r2SCAN gives alpha-magnesium sulfate a κ<sub>L</sub>,max/κ<sub>L</sub>,min (r2SCAN, 300 K) of 1.8, a κ<sub>lat</sub> along the lowest-conductivity axis (T = 300 K, r²SCAN) of 7.13 W/mK, a mean relative spectral width of the phonon modes at 300 K from Boltzmann transport theory at the r²SCAN level of 1.5 %, a largest principal value of the r2SCAN BTE lattice thermal conductivity tensor at 300 K of 12.58 W/mK, a r2SCAN BTE mean free path Λ<sub>50</sub> at 50% thermal conductivity accumulation at 300 K of 19.3 nm and a direction-averaged phonon thermal conductivity of the isotopically pure crystal at 300 K from the Boltzmann transport equation with r2SCAN of 9.35 W/mK.
r2SCAN gives post-perovskite magnesium metagermanate [Cmcm, no. 63] a κ<sub>L</sub>,max/κ<sub>L</sub>,min (r2SCAN, 300 K) of 2.7, a κ<sub>lat</sub> along the lowest-conductivity axis (T = 300 K, r²SCAN) of 3.20 W/mK, a mean relative spectral width of the phonon modes at 300 K from Boltzmann transport theory at the r²SCAN level of 5.1 %, a largest principal value of the r2SCAN BTE lattice thermal conductivity tensor at 300 K of 8.78 W/mK, a r2SCAN BTE mean free path Λ<sub>50</sub> at 50% thermal conductivity accumulation at 300 K of 6.5 nm and a direction-averaged phonon thermal conductivity of the isotopically pure crystal at 300 K from the Boltzmann transport equation with r2SCAN of 6.06 W/mK.